DFT results

According to DFT (r2SCAN), CoMgGe (P4/nmm, no. 129) has a magnitude of e²qQ/h at the Co site of 23.6 MHz, a highest Co NQR frequency of 5.05 MHz, a principal component of the electric field gradient at the germanium site of -1.81 ×10²¹ V/m², a η of the EFG at Ge of 0.00, a magnitude of e²qQ/h at the Ge site of 8.57 MHz and a highest Ge NQR frequency of 1.43 MHz.